First-principles data

Crystal, Symmetry, Method, Remark, Result
Ca23HgSb8B8O24, "P3m1, no. 156", r²SCANh, -, net moment per formula unit 0.00 μB
Cd3AgSeI5, "Cm, no. 8", HSE06, -, magnetic moment 0.00 μB per formula unit
Tb4N2Se3, C2/m, r²SCAN, 4f moments left out, net moment 0.00 μB/formula unit
Ti6Cd13LiCl38, "P1, no. 1", r²SCAN+U+rVV10, the magnetic order is undecided, magnetic moment 1.00 μB/formula unit
Zr2YS4, "C2/m, no. 12", r²SCAN, -, magnetic moment 0.00 μB per formula unit
Pd2NiCa, "P4/mmm, no. 123", PBEsol, -, net moment 0.7 μB/formula unit
CdFe2Ti, "P4/mmm, no. 123", rVV10, doubtful; another spin order may be lower, total spin moment 1.96 μB/formula unit
SmAlO3, Pnma, PBE0, 4f moments left out, magnetic moment 0.00 μB/formula unit
CoLa2GeO6, "P4/mmm, no. 123", PBEsol, another spin order may be lower, total magnetic moment 1.53 μB per formula unit
TlOsSc2, "Fm-3m, no. 225", r²SCAN+rVV10, -, total spin moment per formula unit 0.00 μB
CoNi2Zn, R-3m, LDA, another spin order may be lower, magnetic moment 2.28 μB per formula unit
Na3TaSe4, I-43m, PBE, -, magnetic moment per formula unit 0.00 μB
antiperovskite trisodium oxybromide, -, r²SCAN+rVV10, -, net magnetic moment 0.00 μB per formula unit
FeMnNaO4, "Cmc21, no. 36", r²SCAN+U, -, magnetic moment per formula unit 0.00 μB
K2P4O11, "C2, no. 5", PBEsol, -, total magnetic moment per formula unit 0.00 μB
Co5MnP, "P4/mmm, no. 123", PBEsol, another spin order may be lower, net moment 2.04 μB/formula unit
AlZnCuPt4Li, "P4/mmm, no. 123", PBEsol, -, net moment per formula unit 0.00 μB
Sc3Si2, "P4/mbm, no. 127", r²SCAN+rVV10, the magnetic order is undecided, magnetic moment per formula unit 0.6 μB
FePd5, Cmmm, r²SCAN, -, net magnetic moment 5.14 μB per formula unit
CsBi(SO4)2, P321, r²SCAN+rVV10, -, magnetic moment 0.00 μB/formula unit
Fe4Cd3Ge, P4/mmm, LDA, another spin order may be lower, net magnetic moment 6.84 μB per formula unit
Li2BaIrCl8, P-1, r²SCAN+rVV10, -, net moment 0.00 μB/formula unit
PuPtAgO6, "P-31c, no. 163", r²SCAN, -, magnetic moment per formula unit 0.00 μB
AlPd2Sr, "Pnma, no. 62", r²SCAN, -, magnetic moment per formula unit 0.00 μB